Computed values

r2SCAN+rVV10 predicts that MnBaSe2 [P2_1/c] has a quadrupole coupling size (Mn) of 27.7 MHz and a highest NQR line (Mn) of 7.48 MHz.
DFT-r2SCAN gives Co2CrV [P4/mmm] a quadrupole coupling size (Cr) of 3.42 MHz, a highest NQR line (Cr) of 1.71 MHz, a field gradient Vzz (Co) of -1.74 ×10²¹ V/m², a field gradient's asymmetry (Co) of 0.51, a quadrupole coupling size (Co) of 17.7 MHz and a highest NQR line (Co) of 3.68 MHz.
DFT-r2SCAN gives La2TiZnAs2O2 [P-4m2] a quadrupole coupling size (Zn) of 8.75 MHz, a highest NQR line (Zn) of 2.63 MHz, a field gradient Vzz (As) of 13.5 ×10²¹ V/m², a field gradient's asymmetry (As) of 0.64, a quadrupole coupling size (As) of 101 MHz and a highest NQR line (As) of 54.0 MHz.
DFT-r2SCAN gives GaNb2Zr [Cmcm] a quadrupole coupling size (Ga) of 21.1 MHz and a highest NQR line (Ga) of 10.7 MHz.
DFT-r2SCAN gives InZn2Th2 [Cmmm] a quadrupole coupling size (Zn) of 6.99 MHz, a highest NQR line (Zn) of 1.89 MHz, a field gradient Vzz (In) of 9.84 ×10²¹ V/m², a field gradient's asymmetry (In) of 0.86, a quadrupole coupling size (In) of 184 MHz and a highest NQR line (In) of 28.7 MHz.
DFT-r2SCAN gives Ni5HfAs [P4/mmm] a quadrupole coupling size (As) of 62.1 MHz and a highest NQR line (As) of 31.0 MHz.
DFT-r2SCAN gives MnNiCuSe4 [Imma] a quadrupole coupling size (Ni) of 2.83 MHz, a highest NQR line (Ni) of 1.54 MHz, a field gradient Vzz (Mn) of 0.60 ×10²¹ V/m², a field gradient's asymmetry (Mn) of 0.85, a quadrupole coupling size (Mn) of 4.81 MHz and a highest NQR line (Mn) of 1.30 MHz.
DFT-r2SCAN predicts that Cu2La2Si [Cmmm] has a quadrupole coupling size (Cu) of 34.9 MHz, a highest NQR line (Cu) of 18.0 MHz, a field gradient Vzz (Si) of 1.07 ×10²¹ V/m² and a field gradient's asymmetry (Si) of 0.45.